{"compound": "La4FeSb2S10", "space_group": "#57", "method": "DFT (PBEsol)", "net moment per formula unit [μB]": 4.00}
{"compound": "Co16SbO3(TeO3)7F16", "space_group": "#6", "method": "r²SCAN+U", "total spin moment per formula unit [μB]": 1.00}